Simulation summary

rock salt MgSe in Fm-3m | PBE | cell volume per atom: 20.9 Å³/atom
CaOs2B2 in Fdd2 | r2SCAN | cell volume per atom: 14.6 Å³/atom